Calculated properties

amorphous ZrSiO4, interstitial Ag
functional: DFT-HSE06
remark: this method missed its lab check; a learned potential made the glass
standard deviation over sites of the vertical charge transition level above the VBM, charge +2 to +1: 0.21 eV
standard deviation over sites of the vertical charge transition level above the VBM, charge 0 to +1: 0.54 eV
standard deviation over sites of the vertical charge transition level above the VBM, charge 0 to -1: 0.31 eV
standard deviation over sites of the vertical charge transition level above the VBM, charge -1 to 0: 1.09 eV

amorphous Si4O5N2, Zr on Si's site
functional: DFT-HSE06
remark: this method missed its lab check in oxides; a learned potential made the glass; HSE06 spreads holes too much in silica; often inside a band
standard deviation over sites of the vertical charge transition level above the VBM, charge 0 to -1: 0.60 eV

amorphous La2Hf2O7, In on Hf's site
functional: DFT-HSE06
remark: this method missed its lab check; a learned potential made the glass
standard deviation over sites of the vertical charge transition level above the VBM, charge 0 to -1: 0.35 eV
standard deviation over sites of the vertical charge transition level above the VBM, charge -2 to -1: 0.51 eV
standard deviation over sites of the vertical charge transition level above the VBM, charge -2 to -3: 0.40 eV
standard deviation over sites of the vertical charge transition level above the VBM, charge -3 to -2: 0.22 eV

La2Si2O7 glass, P_Si center
functional: DFT-HSE06
remark: this method missed its lab check; a learned potential made the glass
standard deviation over sites of the vertical charge transition level above the VBM, charge -1 to 0: 0.19 eV

GeO2 glass, N_i center
functional: DFT-HSE06
remark: this method missed its lab check; a learned potential made the glass; often inside a band
standard deviation over sites of the vertical charge transition level above the VBM, charge 0 to -1: 0.32 eV

amorphous In2O3, La on In's site
functional: DFT-HSE06
remark: this method missed its lab check; a learned potential made the glass; often inside a band
standard deviation over sites of the vertical charge transition level above the VBM, charge +1 to 0: 0.22 eV

Y2O3 glass, Bi_Y center
functional: DFT-HSE06
remark: this method missed its lab check; a learned potential made the glass
standard deviation over sites of the vertical charge transition level above the VBM, charge +2 to +1: 0.40 eV
standard deviation over sites of the vertical charge transition level above the VBM, charge +1 to +2: 0.29 eV
standard deviation over sites of the vertical charge transition level above the VBM, charge +1 to 0: 0.25 eV
standard deviation over sites of the vertical charge transition level above the VBM, charge 0 to +1: 0.27 eV
standard deviation over sites of the vertical charge transition level above the VBM, charge -1 to 0: 0.36 eV